YP5 in P21/m (temperature: 300, bands: hse06, carriers: holes, doping: 19) was studied in AMSET without the carriers' screening of phonons (r2SCAN's bands fitted to HSE06's, with spin-orbit coupling), where its hole POP scattering rate at room temperature (undoped crystal) equals 19.4 per ps and its p-type Seebeck coefficient S (10¹⁹ cm⁻³, 300 K, AMSET) equals 255 uV/K.